Simulation summary

Nb2RuPtSn2 [I-42d]; r²SCAN; Nb root mean square displacement (1D RMSD) at 298 K: 0.061 Å; Ru root mean square displacement (1D RMSD) at 298 K: 0.060 Å; Pt root mean square displacement (1D RMSD) at 298 K: 0.062 Å; Sn root mean square displacement (1D RMSD) at 298 K: 0.066 Å
Cs2SrPuO6 [Fm-3m]; r²SCAN; Cs root mean square displacement (1D RMSD) at 298 K: 0.106 Å; Sr root mean square displacement (1D RMSD) at 298 K: 0.086 Å; Pu root mean square displacement (1D RMSD) at 298 K: 0.069 Å; O root mean square displacement (1D RMSD) at 298 K: 0.113 Å
4Ha-NbSe2; r2SCAN+rVV10; Nb root mean square displacement (1D RMSD) at 298 K: 0.079 Å; Se root mean square displacement (1D RMSD) at 298 K: 0.081 Å
triclinic Al2Si4O10(O2) [P-1]; r2SCAN+rVV10; Al root mean square displacement (1D RMSD) at 298 K: 0.071 Å; Si root mean square displacement (1D RMSD) at 298 K: 0.069 Å; O root mean square displacement (1D RMSD) at 298 K: 0.087 Å
SrBiF7 [P21/m]; r²SCAN; Sr root mean square displacement (1D RMSD) at 298 K: 0.099 Å; Bi root mean square displacement (1D RMSD) at 298 K: 0.083 Å; F root mean square displacement (1D RMSD) at 298 K: 0.138 Å
monoclinic FeH2P2O7 [C2/c]; r2SCAN+U; Fe root mean square displacement (1D RMSD) at 298 K: 0.085 Å; H root mean square displacement (1D RMSD) at 298 K: 0.146 Å; P root mean square displacement (1D RMSD) at 298 K: 0.079 Å; O root mean square displacement (1D RMSD) at 298 K: 0.105 Å
BaY2PdO5 [P4/mbm]; r²SCAN; Ba root mean square displacement (1D RMSD) at 298 K: 0.083 Å; Y root mean square displacement (1D RMSD) at 298 K: 0.066 Å; Pd root mean square displacement (1D RMSD) at 298 K: 0.059 Å; O root mean square displacement (1D RMSD) at 298 K: 0.091 Å
tetragonal ZnInGaTe4 [I-4]; r2SCAN+rVV10; Zn root mean square displacement (1D RMSD) at 298 K: 0.129 Å; In root mean square displacement (1D RMSD) at 298 K: 0.120 Å; Ga root mean square displacement (1D RMSD) at 298 K: 0.116 Å; Te root mean square displacement (1D RMSD) at 298 K: 0.113 Å
rhombohedral KAl(CO3)2 [R-3]; r²SCAN; K root mean square displacement (1D RMSD) at 298 K: 0.115 Å; Al root mean square displacement (1D RMSD) at 298 K: 0.078 Å; C root mean square displacement (1D RMSD) at 298 K: 0.078 Å; O root mean square displacement (1D RMSD) at 298 K: 0.094 Å
tetragonal Eu2Cu6P5 [I4/mmm]; r²SCAN; Eu root mean square displacement (1D RMSD) at 298 K: 0.079 Å; Cu root mean square displacement (1D RMSD) at 298 K: 0.111 Å; P root mean square displacement (1D RMSD) at 298 K: 0.084 Å
tetragonal FeIn2Se4 [I-42m]; r2SCAN+rVV10; Fe root mean square displacement (1D RMSD) at 298 K: 0.125 Å; In root mean square displacement (1D RMSD) at 298 K: 0.117 Å; Se root mean square displacement (1D RMSD) at 298 K: 0.119 Å
orthorhombic Ni5Si [Cmmm]; r²SCAN; Ni root mean square displacement (1D RMSD) at 298 K: 0.067 Å; Si root mean square displacement (1D RMSD) at 298 K: 0.071 Å